Computed values

Within hybrid DFT (HSE06), MgMn₄Ta₄Nb₄O₂₄ in P2, #3 is found to have a maximum absolute local magnetic moment on Mn (atomic-sphere integration) of 4.23 μ_B and a maximum absolute local magnetic moment on Nb (atomic-sphere integration) of 0.35 μ_B.